orthorhombic InSI (Pmmn) / r2SCAN+rVV10 / energy above the ground-state hull 11 meV atom⁻¹ / cohesion energy 3.08 eV atom⁻¹ / mass per unit volume 4.92 g/cm^3 / formation energy E_f calculated with spin–orbit coupling (SOC) -0.684 eV atom⁻¹; vs experiment: InSI (tetragonal): density 4.11 g/cm³ (experimental density, not X-ray)
CsHgBr2F (P21/m) / r2SCAN+rVV10 / energy above the ground-state hull 10 meV atom⁻¹ / cohesion energy 2.61 eV atom⁻¹ / mass per unit volume 5.70 g/cm^3 / formation energy E_f calculated with spin–orbit coupling (SOC) -1.530 eV atom⁻¹
Li2Ba4Cd3As6 (Cmcm) / r2SCAN+rVV10 / energy above the ground-state hull 0.0 meV atom⁻¹ / cohesion energy 3.33 eV atom⁻¹ / mass per unit volume 5.60 g/cm^3
Ba3LaInS6 (R-3c) / r2SCAN+rVV10 / energy above the ground-state hull 0.0 meV atom⁻¹ / cohesion energy 5.07 eV atom⁻¹ / mass per unit volume 4.73 g/cm^3
orthorhombic Ba₂As (Cmc2₁) / r2SCAN+rVV10 / energy above the ground-state hull 50 meV atom⁻¹ / cohesion energy 3.60 eV atom⁻¹ / mass per unit volume 4.71 g/cm^3
monoclinic C₁₀H₁₀Cl₄I₂N₂O₂U (C2/m) / r2SCAN+rVV10 / energy above the ground-state hull 202 meV atom⁻¹ / cohesion energy 4.73 eV atom⁻¹ / mass per unit volume 2.96 g/cm^3 / formation energy E_f calculated with spin–orbit coupling (SOC) -0.539 eV atom⁻¹
rhombohedral VTl₃K₃Br₈ (R3̄m) / r2SCAN+U+rVV10 / energy above the ground-state hull 45 meV atom⁻¹ / mass per unit volume 4.32 g/cm^3 / formation energy E_f calculated with spin–orbit coupling (SOC) -1.337 eV atom⁻¹
monoclinic PaCoAcO₅ (C2/c) / r2SCAN+U / energy above the ground-state hull 124 meV atom⁻¹ / mass per unit volume 7.74 g/cm^3 / formation energy E_f calculated with spin–orbit coupling (SOC) -3.228 eV atom⁻¹
SrMnRhO6 (P312) / r2SCAN / energy above the ground-state hull 80 meV atom⁻¹ / cohesion energy 4.76 eV atom⁻¹ / mass per unit volume 4.80 g/cm^3
rhombohedral Sc₂N (R3̄m) / r2SCAN / energy above the ground-state hull 49 meV atom⁻¹ / cohesion energy 5.70 eV atom⁻¹ / mass per unit volume 3.60 g/cm^3
triclinic Ru₂Zn₃La₄Sr₆O₂₀ (P1) / r2SCAN / energy above the ground-state hull 10 meV atom⁻¹ / cohesion energy 5.54 eV atom⁻¹ / mass per unit volume 6.14 g/cm^3
tetragonal RhBa₂O₃F (P4/nmm) / r2SCAN / energy above the ground-state hull 58 meV atom⁻¹ / cohesion energy 5.17 eV atom⁻¹ / mass per unit volume 6.57 g/cm^3
Sr2NpO5(OH) (P1) / r2SCAN / energy above the ground-state hull 76 meV atom⁻¹ / cohesion energy 5.45 eV atom⁻¹ / mass per unit volume 5.75 g/cm^3 / formation energy E_f calculated with spin–orbit coupling (SOC) -2.753 eV atom⁻¹
orthorhombic MnO₂ (Pbcn) / r2SCAN+U / energy above the ground-state hull 18 meV atom⁻¹ / mass per unit volume 5.28 g/cm^3; vs experiment: MnO2 (phase not stated): density 5.2 g/cm³
monoclinic FeNaKBr₄ (P2₁) / r2SCAN+U+rVV10 / energy above the ground-state hull 56 meV atom⁻¹ / mass per unit volume 3.44 g/cm^3
Cs2AgGaF6 (Fm-3m) / r2SCAN / energy above the ground-state hull 0.0 meV atom⁻¹ / cohesion energy 3.93 eV atom⁻¹ / mass per unit volume 5.44 g/cm^3